Calculated properties

compound, symmetry, measured, method, result
AsSe, P2₁2₁2₁, "AsSe (monoclinic, P21/c): density 4.811 g/cm³", r2SCAN+rVV10, energy above hull (E_hull) 115 meV per atom; E_coh 2.88 eV atom⁻¹; ρ 4.62 g/cm3
Cs4MnBr6, R-3c, -, r2SCAN+U+rVV10, energy above hull (E_hull) 21 meV per atom; ρ 4.08 g/cm3
Ra2LaSbO6, Fm-3m, -, r2SCAN meta-GGA, energy above hull (E_hull) 0.0 meV per atom; E_coh 5.46 eV atom⁻¹; ρ 8.05 g/cm3; heat of formation with spin-orbit effects included -2.806 eV atom⁻¹
MgNbOsAl, F4̄3m, -, r2SCAN meta-GGA, energy above hull (E_hull) 6 meV per atom; E_coh 5.34 eV atom⁻¹; ρ 8.95 g/cm3; heat of formation with spin-orbit effects included -0.371 eV atom⁻¹
TlSi₃BO₈, P1̄, -, r2SCAN meta-GGA, energy above hull (E_hull) 5 meV per atom; E_coh 6.17 eV atom⁻¹; ρ 4.26 g/cm3; heat of formation with spin-orbit effects included -2.689 eV atom⁻¹
LiAcPuO5, C2/c, -, r2SCAN+U, energy above hull (E_hull) 51 meV per atom; ρ 7.45 g/cm3
AgCoPaO₄, Imma, -, r2SCAN+U, energy above hull (E_hull) 156 meV per atom; ρ 7.79 g/cm3; heat of formation with spin-orbit effects included -2.295 eV atom⁻¹
NaIn2MoF8, C2/m, -, r2SCAN+U, energy above hull (E_hull) 24 meV per atom; ρ 4.41 g/cm3
Sc₂O₂Se, Fddd, -, r2SCAN meta-GGA, energy above hull (E_hull) 45 meV per atom; E_coh 6.44 eV atom⁻¹; ρ 4.60 g/cm3
AgB₁₂H₁₂, P1̄, -, r2SCAN+rVV10, energy above hull (E_hull) 33 meV per atom; E_coh 4.35 eV atom⁻¹; ρ 1.83 g/cm3
C19H20O, Cmc21, -, r2SCAN+rVV10, energy above hull (E_hull) 128 meV per atom; E_coh 5.00 eV atom⁻¹; ρ 1.23 g/cm3
C₄H₆N₄O₈, P1̄, -, r2SCAN+rVV10, energy above hull (E_hull) 759 meV per atom; E_coh 4.14 eV atom⁻¹; ρ 1.86 g/cm3
Ca₁₀InNb₅O₂₄, P1, -, r2SCAN meta-GGA, energy above hull (E_hull) 13 meV per atom; E_coh 6.23 eV atom⁻¹; ρ 4.45 g/cm3
Cs₅InCl₆, C2/m, -, r2SCAN+rVV10, energy above hull (E_hull) 73 meV per atom; E_coh 3.26 eV atom⁻¹; ρ 3.46 g/cm3
CoFeS₂, Aem2, -, r2SCAN+rVV10, energy above hull (E_hull) 65 meV per atom; E_coh 4.48 eV atom⁻¹; ρ 4.20 g/cm3
Cs₂RbKF₄, P2/m, -, r2SCAN meta-GGA, energy above hull (E_hull) 17 meV per atom; E_coh 3.67 eV atom⁻¹; ρ 4.08 g/cm3
Na₄AgCl₅, Immm, -, r2SCAN meta-GGA, energy above hull (E_hull) 2 meV per atom; E_coh 3.17 eV atom⁻¹; ρ 2.86 g/cm3
Na₂CaMgBi₂, Pmc2₁, -, r2SCAN+rVV10, energy above hull (E_hull) 0.0 meV per atom; E_coh 2.60 eV atom⁻¹; ρ 5.03 g/cm3; heat of formation with spin-orbit effects included -0.683 eV atom⁻¹
Na₂Y₂SnS₆, C2/m, -, r2SCAN meta-GGA, energy above hull (E_hull) 46 meV per atom; E_coh 4.50 eV atom⁻¹; ρ 3.34 g/cm3; heat of formation with spin-orbit effects included -1.648 eV atom⁻¹
K₂IrO₄, C2/m, -, r2SCAN meta-GGA, energy above hull (E_hull) 3 meV per atom; E_coh 4.17 eV atom⁻¹; ρ 5.42 g/cm3; heat of formation with spin-orbit effects included -1.305 eV atom⁻¹; cohesive energy with SOC 4.08 eV atom⁻¹
Ba₂SrAu, Pnna, -, r2SCAN meta-GGA, energy above hull (E_hull) 5 meV per atom; E_coh 2.76 eV atom⁻¹; ρ 4.50 g/cm3; heat of formation with spin-orbit effects included -0.438 eV atom⁻¹
Fr₂KInSb₂, Ibam, -, r2SCAN+rVV10, energy above hull (E_hull) 0.0 meV per atom; ρ 5.44 g/cm3; heat of formation with spin-orbit effects included -0.605 eV atom⁻¹
ZnMn₂SnO₆, R3, -, r2SCAN+U, energy above hull (E_hull) 88 meV per atom; ρ 5.96 g/cm3; heat of formation with spin-orbit effects included -1.879 eV atom⁻¹
Mn2InGaO6, R3, -, r2SCAN+U, energy above hull (E_hull) 48 meV per atom; ρ 6.04 g/cm3
K₄NaNp₃O₁₂, Im3̄m, -, r2SCAN meta-GGA, energy above hull (E_hull) 0.0 meV per atom; E_coh 5.30 eV atom⁻¹; ρ 5.74 g/cm3; heat of formation with spin-orbit effects included -2.759 eV atom⁻¹
C₁₅H₁₀BrClO₃, P1̄, -, r2SCAN+rVV10, energy above hull (E_hull) 251 meV per atom; E_coh 5.19 eV atom⁻¹; ρ 1.77 g/cm3
Li₂Ba₂CeO₅, C2/m, -, r2SCAN meta-GGA, energy above hull (E_hull) 1 meV per atom; E_coh 5.41 eV atom⁻¹; ρ 5.61 g/cm3
BaPu2F8, P-1, -, r2SCAN+U, energy above hull (E_hull) 26 meV per atom; ρ 7.97 g/cm3
CsRbNaBi, P3̄m1, -, r2SCAN+rVV10, energy above hull (E_hull) 3 meV per atom; E_coh 1.84 eV atom⁻¹; ρ 4.20 g/cm3; heat of formation with spin-orbit effects included -0.512 eV atom⁻¹
K₃NaTl₂I₆, C2/m, -, r2SCAN+rVV10, energy above hull (E_hull) 18 meV per atom; E_coh 2.76 eV atom⁻¹; ρ 4.41 g/cm3; heat of formation with spin-orbit effects included -1.277 eV atom⁻¹
Be2SnGeP4, I-4, -, r2SCAN meta-GGA, energy above hull (E_hull) 15 meV per atom; E_coh 3.84 eV atom⁻¹; ρ 3.70 g/cm3; heat of formation with spin-orbit effects included -0.305 eV atom⁻¹
V2O5, Cc, "V2O5 (Pmmn): cohesive energy 5.56 eV per atom; V2O5 (orthorhombic, Pmmn): density 3.36 g/cm³", r2SCAN meta-GGA, energy above hull (E_hull) 15 meV per atom; E_coh 5.83 eV atom⁻¹; ρ 3.21 g/cm3